First-principles data

DFT (r2SCAN) predicts that tetragonal CaCrO4 in I41/amd, No. 141 has an average on-site force constant of Ca of 115 N/m, an average on-site force constant of Cr of 1022 N/m and an average on-site force constant of O of 271 N/m.

r2SCAN+rVV10 gives orthorhombic UO2(NO3)2·6H2O in Cmc21, No. 36 a splitting of the top two valence bands of 0.00 eV.